DFT results

r2SCAN run on hexagonal Ga4Y3Ge2 [P-62m] finished: ⟨q_Bader⟩(Y) = 1.54 e, ⟨q_Bader⟩(Ga) = -0.44 e, ⟨q_Bader⟩(Ge) = -1.44 e